First-principles data

With r2SCAN + SOC, we obtain for VCl3 [P-1] an E_MCA of 0.010 meV per magnetic atom.

With r2SCAN + SOC, we obtain for ZnMn(SeO4)2 [I-4m2, No. 119] an E_MCA of 0.012 meV per magnetic atom.